Os2AlSi (space group P21) by DFT-r2SCAN → magnetic moment per formula unit 0.00 μB
NiRuF$_6$ (space group P312) by TPSS (remark: another spin order may be lower) → total spin moment per formula unit 4.0 μB